Calculated properties

[MACE-MPA-0 (machine-learned potential)] monoclinic Mg2La2CuAgP4 (No. 8): lowest zone-center optical phonon frequency (negative if imaginary) = 58.82 cm⁻¹
[r2SCAN] monoclinic Rb4RuO4 (No. 12), [100]–[010] shear strain: +2.25%: lowest zone-center optical phonon frequency (negative if imaginary) = 73.92 cm⁻¹